| formula | symmetry | experiment | functional | ΔE_f [eV/atom] |
|---|---|---|---|---|
| MnFe₃Ni₆ | P2₁/m | - | r²SCAN | -0.13 |
| Cs₂VI₄Br₂ | P1̄ | - | r2SCAN+U+rVV10 | -1.15 |
| LaMg₅Rh₂ | Immm | - | r²SCAN | -0.40 |
| Pd₈Sn₂P | C2/m | - | r²SCAN | -0.49 |
| PmRhH₆ | R3̄m | - | r²SCAN | -0.48 |
| C₇H₇BrN₂O | P1̄ | - | r2SCAN+rVV10 | -0.21 |
| Co₃Pt₂Ga₈ | Cmmm | - | r²SCAN | -0.35 |
| CuAl₂O₄ spinel | - | formation enthalpy -1823 kJ/mol, or -2.6984 eV/atom (298 K) | LDA | -2.59 |
| AgBiTe₂ | R3̄m | - | optB86b-vdW | -0.14 |
| MgCdGe₂P₄ | I4̄ | - | r²SCAN | -0.28 |
| Pb₂HgS₃ | Immm | - | GGA-PBEsol | -0.37 |
| LaMg₃Cu | P2₁/m | - | r²SCAN | -0.10 |
| In2IBr | C2/m | - | PET-OMAD-S+D3(BJ) (machine-learned potential) | -0.59 |
| Ta2P | Pnma | - | OFR2 | -0.66 |
| Ga₇AlTe₂Se₆ | P3m1 | - | r2SCAN+D3(BJ) | -0.61 |
| Sc6Ru5Au | Immm | - | r²SCAN | -0.67 |